DFT results

We ran r²SCAN on ScPdZn (Cmcm, #63) and found that its net moment is 0.00 μB/formula unit. We ran r²SCAN on lithium hexatitanate (C2/m, #12) and found that its net moment is 0.00 μB/formula unit.